Computed values

Nb4InSiC2 [No. 187] / r2SCAN / Vzz(In) -20.7 ×10²¹ V/m² / EFG asymmetry parameter η at the In site 0.00 / magnitude of CQ(In) 386 MHz / In NQR frequency ν_NQR (highest line) 64.4 MHz / Vzz(Si) -5.17 ×10²¹ V/m² / EFG asymmetry parameter η at the Si site 0.00
Ba2SrO3 [No. 71], dysprosium-for-strontium substitution, in the growth limit that most favours this defect / r2SCAN with HSE06 band edges (remark: further charges may be stable) / ΔHf (EF = E_VBM + Eg/2) -1.33 eV
La2Co2PbSi [P4mm], on the lattice of La2Co2GeSi / r2SCAN+rVV10 / N(E) within ~0.2 eV of EF 0.534 states/eV per atom / spin polarization around the Fermi energy 11.27 % / largest on-site spin moment 0.692 μB
C4H6ClCuN10 [P2/c] / r2SCAN+rVV10 (remark: has imaginary modes) / minimum phonon frequency (negative if imaginary) -39 1/cm / upper limit of the phonon spectrum 3173 1/cm / frequency of the highest longitudinal optical (LO) mode at the Γ point 3173 1/cm
Ge, complex of a substitutional bismuth atom and the vacancy / HSE06 / total magnetic moment in charge state 0 1 μB / total magnetic moment in charge state -2 1 μB / total magnetic moment in charge state -3 0 μB
Zr4BBr6 [No. 55] / r2SCAN+rVV10 / heat of formation -1.46 eV atom⁻¹
CdIn2I2Cl2 [No. 12] / r2SCAN+rVV10 / electron effective mass m* 0.75 m₀
LaYCo2 [No. 38] / PBEsol+DMFT / maximum long-time d-shell magnetic moment in the paramagnetic phase 0.293 μB / maximum equal-time d-shell moment 1.479 μB / m*/m_band 1.421
Cu(HSeO3)2 [No. 14] / r2SCAN / in-plane conduction-band effective mass 11 m₀ / electron effective mass mn* (density of states) 13 m₀ / Nc at 300 K 1.2e+21 cm^-3 / spacing of the two lowest conduction bands in the spin channel of the CBM 0.00 eV / effective mass of a hole (m*h) 13 m₀ / hole mass mh along the layers 10 m₀
Hf2BC [No. 63] / r2SCAN / hafnium 5d occupation number per atom 2.9 / boron 2p occupation number per atom 2.6 / mean energy of the filled boron 2p states measured from the Fermi level -3.48 eV / carbon 2p occupation number per atom 3.4 / mean energy of the filled carbon 2p states measured from the Fermi level -3.11 eV
film of NbP (001) (I4_1md) on FeS2 (100) (Pa-3) / r2SCAN+rVV10 / smallest cross-interface atomic separation 2.35 Å
Sr2CaMgO4 [No. 119] / r2SCAN+D3(BJ) / ⟨ε∞⟩ 3.505 / zero-frequency electronic refractive index (directional average) 1.872 / double refraction (ne − no) -0.021
Sb2Se3 (100) (Pnma)/TaON (111) (P2_1/c) stack / r2SCAN+rVV10 with HSE06 band edges / hole barrier from Sb2Se3 into TaON 1.47 eV / electron barrier from TaON into Sb2Se3 -0.262 eV
MnAl3 [No. 63], (111) surface plane / r2SCAN / surface formation energy 1.10 J m-2
FrTl3Cl8 [No. 164] / r2SCAN+rVV10 / mean net atomic charge of Fr from Bader analysis 0.90 e / mean net atomic charge of Tl from Bader analysis 1.16 e / mean net atomic charge of Cl from Bader analysis -0.55 e
Cs10TaAsS8Cl4 [Imm2] / HSEsol / total magnetic moment per atom 0.00 Bohr magnetons per atom
Ca3HfO5 [No. 2] / r2SCAN / heat of formation -3.40 eV atom⁻¹
Y2Sc3 [No. 166] / r2SCAN / heat of formation 0.10 eV atom⁻¹
Y4Ga2Te [No. 122] / r2SCAN / DOS at the Fermi level (SOC included) 0.17 per eV per atom
BP [No. 166] / r2SCAN / electron effective mass m* 0.34 m₀; vs measured: BP (zincblende, F-43m): electron mass = 0.67 m_e (300 K)
AlSiTe [R-3m] / r2SCAN+rVV10 shifted to the HSE06 gap / calculated absorption onset energy minus bandgap 1.19 eV / threshold energy for direct absorption of 10 per micrometer 3.04 eV / optical absorption coefficient for vertical transitions at a wavelength of 589 nm 0.00 per μm / limiting efficiency of a 0.5-micrometre-thick solar cell based on the direct absorption spectrum 4.7 %
Zr4Ni3Ir [No. 25] / r2SCAN / calculated band gap 0.00 eV
Ba6Ag2Zn [No. 69] / r2SCAN+rVV10 / average volume per atom 42.4 Å³/atom
CaPdO3 [P63mc], on the lattice of BaPdO3 / HSE06 / calculated band gap 3.41 eV